{"compound": "HfCuSiAs", "space_group": "P4/nmm, No. 129", "method": "r2SCAN", "300 K resistivity of 8-nm-wide square nanowires calculated with the r²SCAN functional [μΩ cm]": 44.0}
{"compound": "Li4CaSn4Te7", "space_group": "P2_1/m, No. 11", "method": "r2SCAN+rVV10", "calculated density [g/cm^3]": 5.20, "formation energy with respect to competing phases [meV/atom]": 34, "cohesive energy [eV/atom]": 3.30}
{"compound": "Na2PdTe2", "space_group": "Cmc2_1, No. 36", "method": "HSE06", "calculated Eg^dir [eV]": 1.63}
{"compound": "β-CoAl", "system": "uniaxially strained by +2.25% along [110]", "method": "r2SCAN", "lowest zone-centre optic mode frequency (negative when imaginary) [cm^-1]": 321.9}